Calculated properties

formula & space group & theory & volume of the unit cell [Å³] & number of formula units Z \\
\hline
SnGeS$_2$ & Cm & DFT-PBEsol & 171.4 & 2 \\